Computed values

ZnInGaO₄ (R3m, No. 160), gold at an interstitial site (Auᵢ)
functional: DD-RSH-CAM
remark: further charges may be stable
(3+/1+) charge transition level above the VBM: 1.78 eV
(3+/1+) charge transition level below the CBM: 2.68 eV
(1+/0) charge transition level above the VBM: 4.44 eV
donor ionization energy (1+/0): 0.03 eV

In₃AsSe₃ (Cm, No. 8), missing arsenic atom (v_As)
functional: r2SCAN+rVV10 with HSE06 band edges
remark: further charges may be stable
acceptor ionization energy (0/1-): 0.35 eV
(0/1-) charge transition level below the CBM: 0.56 eV

MgZn₂S₃ (Imm2, No. 44), missing zinc atom (v_Zn)
functional: HSE06
remark: further charges may be stable
(2+/0) charge transition level above the VBM: 0.86 eV
(2+/0) charge transition level below the CBM: 2.83 eV
(0/2-) charge transition level above the VBM: 1.32 eV
(0/2-) charge transition level below the CBM: 2.37 eV

LaBiCu2O2Se2 (P4mm), N on O's site
functional: r2SCAN with HSE06 band edges
acceptor ionization energy (0/1-): 0.01 eV
(0/1-) charge transition level below the CBM: 1.00 eV

polar orthorhombic HfO₂ (Pca2₁, No. 29), phosphorus-for-oxygen substitution (P_O), Wyckoff position 4a (0.13, 0.43, 0.36)
functional: r2SCAN with HSE06 band edges
remark: further charges may be stable
(3+/1+) charge transition level above the VBM: 2.74 eV
(3+/1+) charge transition level below the CBM: 3.34 eV
(1+/0) charge transition level above the VBM: 3.18 eV
donor ionization energy (1+/0): 2.90 eV
acceptor ionization energy (0/1-): 3.26 eV
(0/1-) charge transition level below the CBM: 2.83 eV

Sr₂RhTaO₆ (I4/m, No. 87), vanadium-for-rhodium substitution
functional: HSE06
(2+/1+) charge transition level above the VBM: 0.39 eV
(2+/1+) charge transition level below the CBM: 2.63 eV
(1+/0) charge transition level above the VBM: 1.32 eV
donor ionization energy (1+/0): 1.69 eV
acceptor ionization energy (0/1-): 2.86 eV
(0/1-) charge transition level below the CBM: 0.16 eV

Ba2VN3 (Cmce), S on N's site, site 8f at 0 0.1 0.37
functional: DD-RSH-CAM
remark: further charges may be stable
(1+/0) charge transition level above the VBM: 1.64 eV

LaSb₃O₉ (Cmcm, No. 63), nitrogen-for-oxygen substitution (N_O), at (0, 0.16, 0.62), Wyckoff 8f
functional: r2SCAN with HSE06 band edges
acceptor ionization energy (0/1-): 2.41 eV
(0/1-) charge transition level below the CBM: 1.10 eV